DFT results

| compound | space group | theory | Sommerfeld coefficient γ [mJ/(mol K²)] |
|---|---|---|---|
| TiHf2V | F-43m, cubic | PBEsol+DMFT | 40.16 |